DFT results

r2SCAN meta-GGA gives LaLi3As2 (space group Pbcn, No. 60) a unit cell volume of 483.4 Å³, a number of atoms in the cell of 24 and a volume per atom of 20.14 Å³.